Tl2HgGeTe4 [I-42m]
functional: MACE-MPA-0 (machine-learned potential)
cell volume (Z = 2): 540.3 Å³
volume per atom: 33.77 Å³

tetragonal LiZr2Sb3 [P-4m2, No. 115]
functional: SCAN
cell volume (Z = 1): 135.5 Å³

Ho3GaTe2 [Immm]
functional: r2SCAN+rVV10
unit cell volume: 327.1 Å³
number of formula units Z: 2
volume per atom: 27.26 Å³

tetragonal Nb2AlMo [P4/mmm, No. 123]
functional: LDA
unit-cell volume: 64.36 Å³
number of formula units Z: 1

D022 VAl3
functional: PBEsol
unit cell volume (Z = 2): 115.2 Å³
volume per atom: 14.40 Å³

hexagonal ZrMoC2 [P6_3/mmc, No. 194]
functional: PET-MAD-S 1.6 (machine-learned potential)
volume of the unit cell (8 atoms): 91.11 Å³
volume per atom: 11.39 Å³

cubic SrRuO3
functional: WC
volume of the unit cell (5 atoms): 60.11 Å³

rhombohedral FeCo3CuAl3 [R-3m, No. 166]
functional: r2SCAN
volume of the conventional unit cell (hexagonal axes, Z = 3): 282.2 Å³
volume per atom: 11.76 Å³

hexagonal Ce [P6_3/mmc, No. 194]
functional: MACE-MPA-0 (machine-learned potential)
remark: doubtful: it relaxed to a cell whose proportions differ from the given one's by over 8%
volume of the conventional unit cell (2 atoms): 53.21 Å³
volume per atom: 26.61 Å³

Cu2GeSSe2 [Cmc21]
functional: r2SCAN-L
conventional cell volume: 497.3 Å³
number of formula units Z: 4

tetragonal Zr5Ge4 [P4_12_12, No. 92]
functional: r2SCAN
unit cell volume (36 atoms): 695.5 Å³
volume per atom: 19.32 Å³

rhombohedral Ta4C3P [R-3m, No. 166]
functional: PBEsol
volume of the conventional unit cell (hexagonal axes, 24 atoms): 291.3 Å³

trigonal K2Zr(AsO4)2 [P-3, No. 147]
functional: r2SCAN
unit cell volume (13 atoms): 225.0 Å³
volume per atom: 17.31 Å³

tetragonal Pb4SnS5 [I4/mmm, No. 139]
functional: PET-MAD-S 1.6 (machine-learned potential)
conventional cell volume: 527.8 Å³
number of formula units Z: 2
volume per atom: 26.39 Å³

tetragonal Sc4FeIr [P4/mmm, No. 123]
functional: PBEsol
conventional cell volume: 113.6 Å³
number of formula units Z: 1
volume per atom: 18.94 Å³

Hf2Rh3Zn [P-3m1]
functional: r2SCAN
unit cell volume: 190.8 Å³
number of atoms in the cell: 12